ZnS (110) (F-43m) covered by BaH2 (100) (Pnma) by r2SCAN+rVV10 -> W_sep 1.12 J/m², shortest interatomic distance across the interface 1.63 Å, interfacial dipole -1.82 eV
Bi2Ir2O7 (100) (Fd-3m) covered by TiSi2 (010) (Cmcm) by r2SCAN+rVV10 -> W_sep 2.76 J/m², shortest interatomic distance across the interface 1.76 Å, Φ(TiSi2) − Φ(Bi2Ir2O7) -0.66 eV
Amm2 BaTiO3(010) on I-42d AgGaS2(101) by r2SCAN+rVV10 -> W_sep 0.80 J/m², shortest interatomic distance across the interface 1.85 Å, interfacial dipole -1.09 eV
La3TaO7 (100) (Cmcm) covered by Cu2ZnGeS4 (001) (I-42m) by r2SCAN+rVV10 -> W_sep 1.20 J/m², shortest interatomic distance across the interface 1.92 Å, interfacial dipole 3.18 eV